Formula & Space group & Method & Result \\
\hline
Cu$_2$In$_2$SeS$_3$ & C2, monoclinic & DFT-r2SCAN & number of electrons in occupied 3d states per Cu atom 9.8; centre of gravity of the occupied Cu 3d states with respect to the top of the valence band -1.75 eV; number of electrons in occupied 5s states per In atom 1.0; centre of gravity of the occupied In 5s states with respect to the top of the valence band -7.01 eV; number of electrons in occupied 5p states per In atom 1.5; number of electrons in occupied 4p states per Se atom 4.7 \\
HfAu$_4$In & C2/m, monoclinic & DFT-r2SCAN & In quadrupolar coupling constant C$_Q$ (absolute value) 154 MHz; In NQR frequency ν$_{NQR}$ (highest line) 23.5 MHz \\
LaYMg$_{17}$ & R3m, rhombohedral & DFT-r2SCAN & ΔE$_f$ -0.06 eV per atom \\
C₄H₄AgN₃O₂ & Pca2₁ & r2SCAN+rVV10 & elastic constant C$_{11}$ 21.2 GPa; elastic constant C$_{12}$ 14.6 GPa; elastic constant C$_{13}$ 24.0 GPa; elastic constant C$_{22}$ 117 GPa; elastic constant C$_{23}$ 23.4 GPa; elastic constant C$_{33}$ 40.0 GPa \\